DFT results

- Ca2YGa3 [P4/mmm]: r2SCAN meta-GGA (remark: doubtful) ħω_p,c 4.006 eV